Computed values

r²SCAN gives La<sub>2</sub>Cu<sub>4</sub>InGa<sub>3</sub> in P-4m2 a bare plasma frequency ω<sub>pl</sub> of 4.76 eV, a root-mean-square Fermi velocity of 5.39 ×10⁵ m/s, an interconnect figure of merit ρλ of 12.7 ×10⁻¹⁶ Ω m², a smallest intraband plasma frequency of 3.91 eV, a maximum plasma frequency of 5.14 eV and a ρλ product along the best axis of 10.9 ×10⁻¹⁶ Ω m².
r²SCAN predicts that Y<sub>3</sub>Ga<sub>4</sub>Al<sub>2</sub> in C2/m has a bare plasma frequency ω<sub>pl</sub> of 4.16 eV, a root-mean-square Fermi velocity of 6.26 ×10⁵ m/s, an interconnect figure of merit ρλ of 18.6 ×10⁻¹⁶ Ω m², a smallest intraband plasma frequency of 3.53 eV, a maximum plasma frequency of 4.51 eV and a ρλ product along the best axis of 16.8 ×10⁻¹⁶ Ω m².
r²SCAN gives Sc<sub>4</sub>NiPd<sub>3</sub> in P4/mmm a bare plasma frequency ω<sub>pl</sub> of 6.13 eV, a root-mean-square Fermi velocity of 6.38 ×10⁵ m/s, an interconnect figure of merit ρλ of 8.62 ×10⁻¹⁶ Ω m², a smallest intraband plasma frequency of 6.02 eV, a maximum plasma frequency of 6.18 eV and a ρλ product along the best axis of 8.38 ×10⁻¹⁶ Ω m².
r²SCAN predicts that YHf2Co2 in I4/mmm has a bare plasma frequency ω<sub>pl</sub> of 3.57 eV, a root-mean-square Fermi velocity of 4.07 ×10⁵ m/s, an interconnect figure of merit ρλ of 16.5 ×10⁻¹⁶ Ω m², a smallest intraband plasma frequency of 3.49 eV, a maximum plasma frequency of 3.74 eV and a ρλ product along the best axis of 14.3 ×10⁻¹⁶ Ω m².
r²SCAN gives La<sub>2</sub>Cu<sub>4</sub>ZnGe<sub>3</sub> in P-4m2 a bare plasma frequency ω<sub>pl</sub> of 4.45 eV, a root-mean-square Fermi velocity of 5.86 ×10⁵ m/s, an interconnect figure of merit ρλ of 15.6 ×10⁻¹⁶ Ω m², a smallest intraband plasma frequency of 3.69 eV, a maximum plasma frequency of 4.78 eV and a ρλ product along the best axis of 13.4 ×10⁻¹⁶ Ω m².
r2SCAN+rVV10 gives Cs2Sc2Sb2S in I4/mmm a bare plasma frequency ω<sub>pl</sub> of 1.20 eV, a root-mean-square Fermi velocity of 2.46 ×10⁵ m/s, an interconnect figure of merit ρλ of 99.6 ×10⁻¹⁶ Ω m², a smallest intraband plasma frequency of 0.57 eV, a maximum plasma frequency of 1.41 eV and a ρλ product along the best axis of 77.5 ×10⁻¹⁶ Ω m².
r²SCAN predicts that Y<sub>2</sub>MgIr<sub>4</sub>Si<sub>3</sub> in P-4m2 has a bare plasma frequency ω<sub>pl</sub> of 3.90 eV, a root-mean-square Fermi velocity of 4.06 ×10⁵ m/s, an interconnect figure of merit ρλ of 14.7 ×10⁻¹⁶ Ω m², a smallest intraband plasma frequency of 3.47 eV, a maximum plasma frequency of 4.09 eV and a ρλ product along the best axis of 13.7 ×10⁻¹⁶ Ω m².
r²SCAN gives Y<sub>4</sub>AuGaO in Cmcm a bare plasma frequency ω<sub>pl</sub> of 0.91 eV, a root-mean-square Fermi velocity of 2.58 ×10⁵ m/s, an interconnect figure of merit ρλ of 170 ×10⁻¹⁶ Ω m², a smallest intraband plasma frequency of 0.81 eV, a maximum plasma frequency of 1.05 eV and a ρλ product along the best axis of 121 ×10⁻¹⁶ Ω m².